{"compound": "La4 O24 Pb4 Ti7", "space_group": "I4/mmm, #139", "method": "r²SCANh", "volume of the unit cell (Z = 2) [Å³]": 1009}
{"compound": "NbZn2", "space_group": "I4/mmm", "method": "TM", "remark": "doubtful: the cell isn't fully relaxed", "unit cell volume [Å³]": 89.18, "number of formula units Z": 2}
{"compound": "C3 Nb2 Ti1", "space_group": "P-3m1, #164", "method": "DFT-PBEsol", "cell volume V (6 atoms) [Å³]": 63.96}
{"compound": "WMo7", "space_group": "P2/m", "method": "DFT-PBE", "unit cell volume (8 atoms) [Å³]": 126.9, "volume per atom [Å³]": 15.86}
{"compound": "Na2 O3 Ti1", "space_group": "C2/c, #15", "method": "DFT-PBEsol", "conventional cell volume [Å³]": 319.2, "number of atoms in the cell": 24}
{"compound": "4H-SnS2", "method": "r²SCAN+rVV10", "volume of the unit cell (6 atoms) [Å³]": 138.6, "volume per atom [Å³]": 23.10}
{"compound": "Al1 Ir1 Li1 Nb1", "space_group": "F-43m, #216", "method": "PET-OMat-S (machine-learned potential)", "unit cell volume [Å³]": 235.3, "number of atoms in the cell": 16, "volume per atom [Å³]": 14.71}
{"compound": "Nb2 Pt5 Rh5", "space_group": "C2/m, #12", "method": "DFT-PBEsol", "volume of the unit cell [Å³]": 351.1, "number of atoms in the cell": 24}
{"compound": "Ag2 Cl6 Mn1 Pb1", "space_group": "R-3, #148", "method": "DFT-HSE06", "volume of the conventional unit cell (hexagonal axes) [Å³]": 800.1, "number of formula units Z": 3}
{"compound": "Al1 As1 Ga1 N1", "space_group": "P3m1, #156", "method": "PET-OMat-S (machine-learned potential)", "conventional cell volume (Z = 1) [Å³]": 68.20}
{"compound": "Ga3AlP2Sb2", "space_group": "P3m1", "method": "DFT-PBEsol", "unit cell volume [Å³]": 193.5, "number of atoms in the cell": 8}
{"compound": "Cu1 Li1 Te1", "space_group": "P4/nmm, #129", "method": "DFT-r2SCAN", "cell volume (6 atoms) [Å³]": 114.8}